First-principles data

Within r2SCAN+rVV10, monoclinic C10H10N2O4 (P21/c) is found to have a K0 of 12 GPa.
triclinic C12H12CoN10O10S2 (P-1) was studied in r2SCAN+rVV10, where its K0 equals 18 GPa.
Within GGA-PBEsol, tetragonal Al6PAs3Sb2 (P-4m2) is found to have a K0 of 67 GPa.
Within r²SCAN, cubic Ca3Ga3Sn2O12 (Ia-3d) is found to have a K0 of 129 GPa.
Within r²SCAN, TaNb (Fd-3m) is found to have a K0 of 189 GPa.
monoclinic Ag2Ru2O7 (C2/m) was studied in r²SCAN, where its K0 equals 69 GPa.
Mg2TaN3 (C2/c) was studied in GGA-PBEsol, where its K0 equals 154 GPa.
Within RPA, rhodochrosite (manganese carbonate) (R-3c) (structure optimized with r2SCAN+U) (remark: Reuss's bound; only a stand-in for this quantity) is found to have a K0 of 110 GPa. When it is measured, the bulk modulus is 107 GPa.
Within r²SCAN, rhombohedral Ru4Ir3 (R-3m) is found to have a K0 of 356 GPa.
Within r²SCAN, tetragonal SrMgRuGa2 (P4/mmm) is found to have a K0 of 71 GPa.
Within r²SCAN, hexagonal HfZrAsP (P-6m2) is found to have a K0 of 140 GPa.
tetragonal NaCuIn2Te4 (I-42m) was studied in r²SCAN, where its K0 equals 36 GPa.
Within r2SCAN+rVV10, rhombohedral PbSnTe2 (R-3m) is found to have a K0 of 46 GPa.
tetragonal AgSc4AlSe8 (P-42m) was studied in r²SCAN, where its K0 equals 23 GPa.
tetragonal RhPd6Pt (P4/mmm) was studied in r²SCAN, where its K0 equals 198 GPa.
Ba2SrZr2O7 (I4/mmm) was studied in r²SCAN, where its K0 equals 131 GPa.